| formula | symmetry | case | functional | result |
|---|---|---|---|---|
| orthorhombic ZnPbSe2 | Pmn21, No. 31 | - | TASK | calculated band gap 2.31 eV |
| triclinic UCuF6 | P-1, No. 2 | - | r2SCAN+U | hole mass (at 6° from the normal to the bc plane) 2.8 m_e; hole mass (at 4° from [011]) 4.6 m_e; hole mass (at 12° from [01−1]) 13 m_e |
| Sn3Te4 | R-3m | - | Meep, on r2SCAN | wire-grid extinction ratio at 248 nm 15.1 dB; wire-grid transmittance at 248 nm 41 % |
| orthorhombic yttrium oxynitrate (YO(NO3)) | Aem2, No. 39 | - | r2SCAN+rVV10 shifted to the HSE06 gap | refractive index at long wavelengths 1.80; electronic permittivity 3.24; refractive index at 589 nm 1.83; birefringence at long wavelengths 0.113; birefringence at 589 nm 0.122; Abbe number 41 |
| tetragonal Pd9ZrMg2 | P4/mmm, No. 123 | - | r²SCAN | volume 15.5 Å³ per atom |
| rhombohedral ZnAu4LaMg2 (11-20) surface | R-3m, No. 166 | 11.3-Å-thick slab | PET-OMAD-S (machine-learned potential) | surface energy 0.87 J/m² |
| cubic U3PaTl4S12 | Im-3m, No. 229 | - | r2SCAN+rVV10 | field gradient Vzz (Tl) 0.24 ×10²¹ V/m²; field gradient's asymmetry (Tl) 0.00; field gradient Vzz (Pa) 0.00 ×10²¹ V/m² |
| orthorhombic RuSbTe | Pmn21, No. 31 | - | r²SCAN | elastic constant (C44) 106 GPa; elastic constant (C55) 57.7 GPa; elastic constant (C66) 87.2 GPa |